First-principles data

PET-OMAD-S (machine-learned potential) predicts that ordered Cs2Rb0.5K0.5As (P-6m2, No. 187) has a unit-cell volume of 347.3 Å³ and a number of atoms in the cell of 8.
r²SCAN gives VPd5Cu2 (P4/mmm, No. 123) a unit-cell volume (8 atoms) of 110.9 Å³ and a volume per atom of 13.86 Å³.
r2SCAN+U gives Cu3VO4 (P-1, No. 2) a unit-cell volume (Z = 1) of 92.32 Å³ and a volume per atom of 11.54 Å³.
SOGGA gives In3Al2P5 (Cm) a unit-cell volume of 462.0 Å³ and a number of formula units Z of 2.
WC predicts that AgInS2 (C2/m) has a unit-cell volume of 189.6 Å³, a number of atoms in the cell of 8 and a volume per atom of 23.70 Å³.
r²SCAN gives Lu4MgGe4 (Pnma, No. 62) a unit-cell volume (36 atoms) of 757.1 Å³ and a volume per atom of 21.03 Å³.
r²SCAN predicts that HfAg (P4/nmm) has a unit-cell volume (4 atoms) of 77.12 Å³ and a volume per atom of 19.28 Å³.
optB86b-vdW predicts that ordered Sr0.5Ca0.5La2InN (I4/mmm, No. 139) has a unit-cell volume of 525.8 Å³ and a number of atoms in the cell of 20.
GGA-PBEsol gives ordered In0.6Al0.4As0.2Sb0.8 (R3m, No. 160) a unit-cell volume (hexagonal axes, 30 atoms) of 931.0 Å³.
MACE-MPA-0 (machine-learned potential) predicts that Pb5SSe3Te (I4mm) has a unit-cell volume (20 atoms) of 619.0 Å³.
GGA-PBE predicts that B2 WMo (Pm-3m) has a unit-cell volume of 31.92 Å³ and a number of formula units Z of 1.
GGA-PBEsol predicts that eta-AuSn4 (Ccce, No. 68) has a unit-cell volume of 498.1 Å³ and a number of atoms in the cell of 20.
DFT-LDA gives SnGeSi2O8 (P1, No. 1) a unit-cell volume of 164.6 Å³ and a number of formula units Z of 1.
PET-OMat-S (machine-learned potential) gives PbSi7 (R3m, No. 160) a unit-cell volume (hexagonal axes, 24 atoms) of 541.4 Å³ and a volume per atom of 22.56 Å³.
GGA-PBEsol predicts that RbZnCrF6 (P312) has a unit-cell volume (Z = 1) of 146.1 Å³.
r2SCAN+rVV10 predicts that Mn2SbN3 (Cmc21) has a unit-cell volume (24 atoms) of 322.8 Å³.
BEEF-vdW predicts that MgLuY (I4mm, No. 107) has a unit-cell volume of 169.2 Å³, a number of formula units Z of 2 and a volume per atom of 28.19 Å³.
r²SCAN predicts that InGa3N4 (Pmm2, No. 25) has a unit-cell volume of 98.62 Å³ and a number of formula units Z of 1.
r²SCAN gives ZrMnNi (Amm2) a unit-cell volume (24 atoms) of 365.3 Å³.
PBE+D3(BJ) gives tetradymite-type Sb2SeTe2 a unit-cell volume (hexagonal axes) of 444.8 Å³ and a number of atoms in the cell of 15.
rev-vdW-DF2 gives Ni3Se4 (R-3m, No. 166) a unit-cell volume (hexagonal axes) of 360.3 Å³ and a number of atoms in the cell of 21.
HISS predicts that Sr2PbSiCl2 (C2/c) has a unit-cell volume of 756.6 Å³ and a number of formula units Z of 4.
r²SCAN gives CoAu2In2 (P-3m1, No. 164) a unit-cell volume (Z = 1) of 99.57 Å³.
vdW-DF-C09 predicts that ZnNi (R-3m) has a unit-cell volume (hexagonal axes) of 219.6 Å³, a number of atoms in the cell of 18 and a volume per atom of 12.20 Å³.